Formula & Symmetry & System & Method & Remark & Surface EA [eV] \\
\hline
Br6 Cs2 Hg1 Sn1 (10-10) & R-3 & 9.2 Å thick film & r²SCAN & doubtful: the cells may differ in a second way, such as a distortion that only some of them made, so their differences needn't come from the stated change & 3.76 \\
AgRuO3 & R-3 & (01-12) surface, ending in O over Ru, from the bulk band edges & HSE & - & 4.95 \\
cubic HgF2 (110) & - & 3.9 Å thick film & r²SCAN & - & 5.87 \\
Ag2 Cu1 F7 Fe1 (001) & C2/c & terminated by half a layer of F, with F and F beneath, from the bulk band edges & r2SCAN+U & - & 5.49 \\
CuSnF6 & P-1 & (010) surface, ending in F over 2 F, from the bulk band edges & HSE & - & 5.80 \\
Br1 Cs1 F6 (11-20) & R-3 & F-terminated, with F and F beneath, from the bulk band edges & r²SCAN & - & 4.00 \\
CsHS2O7 & P-1 & (001) surface, 8.6 Å film & r²SCAN & - & 1.25 \\
ordered SnTe0.2Se0.8 (130) & I4 & Sn5TeSe4-terminated, with Sn5TeSe4 beneath, from the bulk band edges & HSE & - & 3.65 \\
AlNbO4 & P2/c & (010) surface, ending in 2 O over Al, from the bulk band edges & HSE & - & 3.52 \\
Ag1 In1 Se2 (010) & Pna21 & 4.3 Å thick film & HSEsol & - & 3.73 \\
O4 Rh1 Sb1 (100) & I41md & O-terminated, with RhSbO2 beneath, from the bulk band edges & r²SCAN & - & 5.74 \\
2H-WTe2 & P63/mmc & (0001) surface, ending in Te over W, from the bulk band edges & r2SCAN+rVV10 & - & 3.82 \\
Ag3 Hg2 In3 Te8 (001) & P-4 & terminated by half a layer of Hg, with 2 Te beneath, from the bulk band edges & HSE & - & 4.42 \\
Ag1 C1 F3 O3 S1 (0001) & R-3 & terminated by 3 F, with C beneath, from the bulk band edges & r2SCAN+rVV10 & - & 3.54 \\
ordered In0.5Ga0.5Te & P3m1 & nanosheet, layer number N = 1 & rev-vdW-DF2 & doubtful & 4.22 \\
Bi1 P1 S4 (112) & Ibca & terminated by 2 S, with half a layer of S and 2 S beneath, from the bulk band edges & r2SCAN+rVV10 & - & 4.72 \\
Co1 P3 Si3 (100) & P21 & P-terminated, with 2 Si beneath, from the bulk band edges & HSE & - & 3.94 \\
Fe2 O1 S2 Sr1 (021) & Pmmn & S-terminated, with FeO, S and Fe beneath, from the bulk band edges & r²SCAN & - & 3.66 \\
Li1 Nb1 O2 (0001) & P63/mmc & terminated by half a layer of Li, with O beneath, from the bulk band edges & HSE & The ionisation energy lies outside the usual range, so it may be wrong & -0.98 \\
O2 V1 (110) & I4/m & O-terminated, with V beneath, from the bulk band edges & HSE & - & 5.08 \\
pyrite-type FeTe2 (001) & - & 9.3 Å thick film & r²SCAN & - & 4.27 \\
Na2 Ni2 S4 Ti1 (010) & C2/m & 3.5 Å thick film & GGA-PBEsol & - & 4.49 \\
CaCu3Ti4O12 & Im-3 & (110) surface, ending in 2 O over O, from the bulk band edges & HSE & - & 4.23 \\
In8 S3 Se3 Te2 & Cm & nanosheet, layer number N = 1 & HSE06+D3(BJ) & doubtful & 3.98 \\